HfWO4 (space group Cmmm) / r2SCAN+U / mean spins with what they induce (W): 2 μB
Cu2MnTe2 (space group F-43m) / DFT-r2SCAN / mean spins with what they induce (Mn): 4.91 μB
iron(II) dihydrogen diphosphate (space group C2/c) / r2SCAN+U / mean spins with what they induce (Fe): 4 μB
Ca2CrNbO6 (space group P21/c) / r2SCAN+U / mean spins with what they induce (Cr): 3 μB
RbOsH2Br8 (space group P-1) / r2SCAN+rVV10 / mean spins with what they induce (Os): 3 μB
Sr2FeSbO6 (space group P-1) / DFT-r2SCAN / mean spins with what they induce (Fe): 4.92 μB
RbMnBi (space group P4/nmm) / DFT-r2SCAN / mean spins with what they induce (Mn): 4.77 μB
C18H28CoF6O6 (space group P-1) / r2SCAN+rVV10 / mean spins with what they induce (Co): 3 μB
Cu2NiO2 (space group C2/c) / DFT-r2SCAN / mean spins with what they induce (Ni): 2 μB
Ba3SrIr2O9 (space group P-3m1) / DFT-r2SCAN / mean spins with what they induce (Ir): 1.99 μB
CsOs(PO4)2 (space group P-3) / DFT-r2SCAN / mean spins with what they induce (Os): 3 μB
TlMnSnCl5 (space group C2/c) / r2SCAN+U+rVV10 / mean spins with what they induce (Mn): 5 μB